Calculated properties

AlV(P2O7)2 (space group P-1), (001) surface by band alignment in G0W0 (on r2SCAN's bands) (remark: about 1.7 eV less on a face of like energy) => surface ionisation energy by G0W0 11.69 eV, surface electron affinity by G0W0 at the most stable face 8.10 eV